Computed values

With r2SCAN, we obtain for Co3Ge (P63/mmc) a permittivity at 633 nm (ε1) of -6.4 and a permittivity at 633 nm (ε2) of 23.